Simulation summary

compound & space group & system & method & result & expt. \\
\hline
KPrF$_4$ & Pnma & - & r²SCAN & elastic constant C$_{11}$ 106 GPa; elastic constant C$_{12}$ 49.7 GPa; elastic constant C$_{13}$ 46.3 GPa; elastic constant C$_{22}$ 136 GPa; elastic constant C$_{23}$ 36.3 GPa; elastic constant C$_{33}$ 79.4 GPa & - \\
Bi$_{15}$ScO$_{24}$ & P1 & - & r²SCANh & net magnetic moment μ 0.00 Bohr magnetons per atom & - \\
LiGd$_2$RuO$_6$ & P2$_1$/c & - & r²SCAN & average Li Bader charge 0.90 e; average Gd Bader charge 2.18 e; average Ru Bader charge 2.06 e; average O Bader charge -1.22 e & - \\
MnSb2S4 & R-3m & - & r²SCAN+rVV10 & ΔE$_f$ -0.48 eV/atom & - \\
Si$_2$Te & Cmcm & - & r²SCAN+rVV10 & first moment of the normalized phonon density of states 248 cm-1; T$_D$ derived from the average phonon frequency 477 K; largest phonon DOS gap 0 cm-1; ZPVE 46.2 meV/atom; specific heat c$_v$ at 298 K 0.350 kJ/(kg K) & - \\
TiC (titanium(IV) carbide) & P$\bar{6}$m2 & - & PET-OMat-S (machine-learned potential) & ΔE$_f$ -0.18 eV/atom & TiC (NaCl type, Fm-3m): formation enthalpy -0.959 eV/atom (298 K) \\
Co$_4$CuC$_4$ & I4/m & - & r²SCAN & computed VBM–CBM gap 0.00 eV & - \\
TaNbGaB & P$\bar{3}$m1 & - & r²SCAN & absorption cross section per unit volume of a small sphere in water from 400 to 700 nm 11 μm²/μm³; absorption cross section per unit volume of a small sphere in water from 700 to 1350 nm 5.2 μm²/μm³ & - \\
CrF5 & P212121 & - & r²SCAN+U+rVV10 & density of states effective mass for electrons 25 m₀; CB effective density of states at 300 K 3.2e+21 per cm³; energy of the next same-spin conduction band above the lowest conduction band 0.00 eV; hole eff. mass 25 m₀; hole DOS mass m$_{dh}$ 20 m₀; VB effective density of states at 300 K 2.2e+21 per cm³ & - \\
TaFeCo2 & P4/mmm & - & r²SCAN & elastic constant C$_{11}$ 295 GPa; elastic constant C$_{12}$ 210 GPa; elastic constant C$_{13}$ 187 GPa; elastic constant C$_{33}$ 369 GPa; elastic constant C$_{44}$ 131 GPa; elastic constant C$_{66}$ 113 GPa & - \\
HfZrO$_4$ (hafnium zirconate) & I4$_1$/a & hole-type charge carriers & r²SCAN + spin-orbit coupling & highest power factor normalised by the relaxation time at 300 K 52 ×10¹⁰ W/(m K² s); highest power factor normalised by the relaxation time at 600 K 86 ×10¹⁰ W/(m K² s); highest power factor normalised by the relaxation time at 900 K 100 ×10¹⁰ W/(m K² s) & - \\
monoclinic I2S2U & C2/m & - & r²SCAN+rVV10 & V$_{zz}$(I) -16.0 ×10²¹ V/m²; EFG asymmetry parameter η at the I site 0.55; absolute value of the nuclear quadrupole coupling constant of iodine 265 MHz; highest I NQR frequency 75.6 MHz & - \\